Calculated properties

According to r²SCAN+U, Lu₂Cu(SO₄)₂(TeO₃)₂ [P1̄, No. 2] has a size of the Cu NMR quadrupolar coupling CQ of 98.3 MHz, a highest Cu NQR frequency of 49.3 MHz, a Vzz at the Te nucleus of -49.6 ×10²¹ V/m², an EFG asymmetry parameter η at the Te site of 0.13, a Vzz at the S nucleus of -1.64 ×10²¹ V/m² and an EFG asymmetry parameter η at the S site of 0.18. According to r²SCAN+rVV10, Cu₂HgSnTe₂Se₂ [Fmm2, No. 42] has a B0 of 56 GPa. At the r²SCAN + spin-orbit coupling level, conduction electrons in ordered Ba₀.₅Sr₀.₅Te₂ [P4/nbm, No. 125] (remark: The undoped crystal's own electrons and holes change the coefficient by 10 μV/K or more up to 10¹⁸ per cm³ at 600 K and up to 10¹⁹ at 900 K, and the second set's often at heavier doping and lower temperature too. Those values hang on the gap, and on giving electrons and holes the same relaxation time. r2SCAN usually makes a gap too narrow. HSE06 gives these bands a gap of 0.94 eV) shows a maximum PF/τ at 300 K with a Seebeck coefficient of at least 100 μV/K in magnitude of 36 ×10¹⁰ W/(m K² s). According to r²SCAN shifted to the HSE06 gap, copper tantalum niobium sulfide (Cu₆TaNbS₈) [P4̄m2, No. 115] has a long-wavelength limit of the optical refractive index n∞ of 2.51, an ε_inf of 6.31, a refractive index n (λ = 589 nm) of 2.70, a Δn(λ → ∞) of 0.000, a refractive-index anisotropy at 589 nm of 0.000 and a direct absorption onset at α = 1 μm⁻¹ of 3.19 eV. According to r²SCAN+rVV10, C₅H₁₈CeClO₁₀ [P1̄, No. 2] has a Vzz at the Cl nucleus of -3.60 ×10²¹ V/m², an EFG asymmetry parameter η at the Cl site of 0.61, a size of the Cl NMR quadrupolar coupling CQ of 7.12 MHz and a highest Cl NQR frequency of 3.78 MHz. At the PET-OMat-S (machine-learned potential) level, NpAlGa [P6/mmm] (+1.2% biaxial strain in the (0001) plane) shows an average volume per atom of 19 Å³/atom. At the r²SCAN level, platinum dissolved at low concentration in Cu3Au-type MnNi₃ (remark: it replaces Ni; with a chemical potential of -0.11 eV for the replaced atom) shows an enthalpy of solution from the pure element of -0.57 eV. According to r²SCAN+rVV10, FrHCl₆ [C2/m, No. 12] has a me* of 6.20 m_e. At the r²SCAN with hybrid band edges level, a Si₀.₇Al₀.₃O₁.₈₅/GaN stack (remark: a learned potential made the glass; this method failed a lab check: barrier for electrons) shows a conduction band offset (insulator relative to the semiconductor) of 4.00 eV. At the r²SCAN+rVV10 level, amorphous Si65B35 oxide (remark: a learned potential made the glass; this method failed its lab check; its conductivities tend to be low) shows a 100 K thermal conductivity by the Allen-Feldman (AF) method of 0.406 W m-1 K-1, a 150 K thermal conductivity by the Allen-Feldman (AF) method of 0.557 W m-1 K-1, a 200 K thermal conductivity by the Allen-Feldman (AF) method of 0.667 W m-1 K-1, a 250 K thermal conductivity by the Allen-Feldman (AF) method of 0.749 W m-1 K-1, a 400 K thermal conductivity by the Allen-Feldman (AF) method of 0.901 W m-1 K-1 and a 500 K thermal conductivity by the Allen-Feldman (AF) method of 0.960 W m-1 K-1. According to r²SCAN with HSE06 band edges, a Sc vacancy (Vac_Sc) in scandium vanadate [Cmcm, No. 63] (remark: further charges may be stable) has an E(2+/+) - E_VBM of 0.94 eV, an E_CBM - E(2+/+) of 3.69 eV, an E(+/−) - E_VBM of 1.22 eV, an E_CBM - E(+/−) of 3.41 eV, an E(−/2−) - E_VBM of 1.56 eV and an E_CBM - E(−/2−) of 3.06 eV. At the r²SCAN+rVV10 level, the tetragonal CoPt(001)/hexagonal InN(112̄0) interface (remark: this method failed a lab check: work of separation) shows an interface separation energy of 2.65 J/m². At the r²SCAN level, LaY3V4O16 [C222] shows a vibrational contribution to the free energy at 50 K of 71 meV per atom, a vibrational contribution to the free energy at 100 K of 70 meV per atom, a vibrational contribution to the free energy at 200 K of 60 meV per atom, a vibrational contribution to the free energy at 298 K of 44 meV per atom, a vibrational contribution to the free energy at 600 K of -43 meV per atom and a vibrational contribution to the free energy at 1000 K of -212 meV per atom. According to r²SCAN+rVV10, amorphous Zr45Ta37Ti18 oxide (remark: a learned potential made the glass) has a density of 6.181 g/cm3, an E of 106.970 GPa, a ⟨CN_cation⟩ of 5.984, an average bond distance of 2.039 Å and an energy of formation of -3.334 eV/atom. According to r²SCAN+rVV10 with HSE06 band edges, a Sr vacancy (VSr) in Ba₃Sr₃Sb₂N₂ [P6₃/mmc, No. 194] (at the allowed chemical potentials that minimize its formation energy) (remark: further charges may be stable) has a formation energy in the 0 charge state with the Fermi level at the valence band maximum of 2.80 eV, a formation energy in the -1 charge state with the Fermi level at the valence band maximum of 2.81 eV and a formation energy in the -2 charge state with the Fermi level at the valence band maximum of 2.83 eV. At the GGA-PBEsol level, lead lanthanum niobium oxide (Pb₂LaNbO₆) [I4/m, No. 87] shows an average volume per atom of 15 Å³/atom. At the r²SCAN level, V₄Ru₅In intermetallic [P4/mmm, No. 123] shows a G-modulus of 94.4 GPa, an E of 248 GPa, a Poisson coefficient of 0.32, a density of 9.73 g/cm3, a bulk modulus of 224 GPa and a universal anisotropy index A^U of 0.15. At the r²SCAN level, wadeite-type Rb₂TiSi₃O₉ shows an EST (hole) of 0.82 eV and an ε_STH − ε_VBM of 2.19 eV. According to DFT-LDA, Sc3In3GaN7 [R3m] has a hole effective mass (harmonic mean over directions) of 0.455 m_e. At the r²SCAN level, monopotassium phosphoramidate [P2₁/c, No. 14] (calculated at 300 K) shows a phonon thermal conductivity in the a direction inside one 100 nm grain of 1.9 W m-1 K-1, an intragranular κ_lat along the b axis (grain size 100 nm) of 1.2 W m-1 K-1 and a lattice contribution to the thermal conductivity along c within one grain of size 100 nm of 1.4 W m-1 K-1. At the r²SCAN+rVV10 level, lanthanum bismuth telluride (La₃BiTe₂) [Cmmm, No. 65] shows an ε″ (interband, 3 eV) of 6.3 and an ε″ (interband, 5 eV) of 11. At the r²SCAN+U+rVV10 level, FeHCl₄ [P2₁/m, No. 11] shows a maximum sphere-projected spin moment of 3.83 μB. According to r²SCAN, TcNi intermetallic [P4/mmm, No. 123] has a density of 10.54 g/cm3, a decomposition energy ΔEd (compound minus competing phases) of 127 meV per atom, a cohesive energy of 5.41 eV/atom and a D(EF) of 0.94 per eV per atom. According to r²SCAN+rVV10, Ca₄Te₂SeS [P2/m, No. 10] has a one-dimensional r.m.s. amplitude of vibration of calcium atoms at 298 K of 0.100 Å, a one-dimensional r.m.s. amplitude of vibration of tellurium atoms at 298 K of 0.093 Å, a one-dimensional r.m.s. amplitude of vibration of selenium atoms at 298 K of 0.092 Å and a one-dimensional r.m.s. amplitude of vibration of sulfur atoms at 298 K of 0.096 Å.